Within r²SCAN+rVV10, tetragonal Cs3SbBr7 (P4/mbm) is found to have a unit cell volume (22 atoms) of 857.6 Å³.
orthorhombic CaIr2B2 (Fddd) was studied in r²SCAN, where its unit cell volume equals 586.0 Å³ and its number of atoms in the cell equals 40.
hexagonal Y3NiAl3Ge2 (P-62m) was studied in r²SCAN+rVV10, where its unit cell volume equals 172.0 Å³, its number of formula units Z equals 1 and its volume per atom equals 19.11 Å³.
Within r²SCAN, tetragonal Ag2CdTiTe4 (I-42m) is found to have a volume of the unit cell of 519.5 Å³ and a number of formula units Z of 2.
orthorhombic AuInSn (Pnma) was studied in r²SCAN, where its conventional cell volume equals 292.4 Å³ and its number of atoms in the cell equals 12.
tetragonal NdSF (P4/nmm) was studied in r²SCAN, where its cell volume (6 atoms) equals 106.6 Å³ and its volume per atom equals 17.77 Å³.
Within r²SCAN+rVV10, triclinic Pd2Ir2S5 (P1) is found to have a volume of the unit cell of 1230 Å³ and a number of atoms in the cell of 72.
Within PBEsol, monoclinic CdGePSb (C2) is found to have a unit cell volume (16 atoms) of 419.8 Å³.
trigonal SnICl (P3m1) was studied in r²SCAN, where its unit cell volume (Z = 1) equals 110.8 Å³.
Within HSE06, orthorhombic La2AlSn (Amm2) is found to have a cell volume V of 247.4 Å³ and a number of formula units Z of 2.
K3Bi4As3 (P-3) was studied in PBE, where its volume of the conventional unit cell equals 846.0 Å³ and its number of formula units Z equals 2.
trigonal Co3Ni5Sn4 (P3m1) was studied in PBEsol, where its volume of the unit cell (Z = 1) equals 160.1 Å³.
orthorhombic CoZnSn (Cmcm) was studied in r²SCAN, where its volume of the unit cell (Z = 4) equals 183.6 Å³ and its volume per atom equals 15.30 Å³.
tetragonal LaZrGe (I4/mmm) was studied in r²SCAN, where its unit cell volume equals 312.0 Å³ and its number of formula units Z equals 4.
orthorhombic Hf3Co4Si4 (Immm) was studied in r²SCAN, where its unit cell volume equals 301.6 Å³ and its number of formula units Z equals 2.
Within PBEsol, zircon-type DyVO4 is found to have a cell volume (24 atoms) of 315.8 Å³ and a volume per atom of 13.16 Å³.
orthorhombic CaSiN2 (Pbca) was studied in r²SCAN, where its conventional cell volume (Z = 16) equals 769.9 Å³ and its volume per atom equals 12.03 Å³.
Within r²SCAN, AuPO4 (C2/c) is found to have a volume of the unit cell of 340.1 Å³, a number of atoms in the cell of 24 and a volume per atom of 14.17 Å³.
Within PBE+D3(BJ), 4H-CdI2 (P63mc) is found to have a unit cell volume (6 atoms) of 212.5 Å³ and a volume per atom of 35.42 Å³.
monoclinic Sc6C2SeS3 (C2/m) was studied in r²SCAN, where its cell volume V (24 atoms) equals 397.2 Å³.
Within LDA, hexagonal Li2CuAs (P63/mmc) is found to have a cell volume V of 112.8 Å³, a number of formula units Z of 2 and a volume per atom of 14.10 Å³.
Within r²SCAN, monoclinic K2CaSn2S4 (C2/m) is found to have a conventional cell volume (Z = 2) of 556.1 Å³.
rhombohedral Ti4CrFe2Pt (R3m) was studied in PBE, where its unit-cell volume (hexagonal axes) equals 331.8 Å³ and its number of formula units Z equals 3.
rhombohedral AgHF2 (R-3m) was studied in PBEsol, where its unit cell volume (hexagonal axes) equals 165.8 Å³ and its number of formula units Z equals 3.
Within r²SCAN, monoclinic W3Ru2Si10 (C2/m) is found to have a volume of the unit cell of 398.0 Å³, a number of formula units Z of 2 and a volume per atom of 13.27 Å³.
trigonal CuSbPCl (P3m1) was studied in LDA, where its unit cell volume equals 78.99 Å³, its number of atoms in the cell equals 4 and its volume per atom equals 19.75 Å³.
tetragonal CdAl2Te4 (P-42m) was studied in PBEsol, where its cell volume V equals 222.0 Å³ and its number of formula units Z equals 1.
Within r²SCAN+rVV10, tetragonal LaMn2Ga2 (I4/mmm) (remark: not the ground state) is found to have a unit cell volume (Z = 2) of 203.2 Å³.
Within r²SCAN, Ga3F8 (C2/m) is found to have a volume of the conventional unit cell (Z = 4) of 626.1 Å³ and a volume per atom of 14.23 Å³.
tetragonal Ru4CoAl5 (P4/mmm) was studied in PBEsol, where its volume of the unit cell (10 atoms) equals 128.4 Å³ and its volume per atom equals 12.84 Å³.
Within PBEsol, Mo (Fm-3m) is found to have a conventional cell volume of 62.22 Å³, a number of atoms in the cell of 4 and a volume per atom of 15.55 Å³.
B1 HfC was studied in r²SCAN, where its unit-cell volume (8 atoms) equals 99.92 Å³ and its volume per atom equals 12.49 Å³.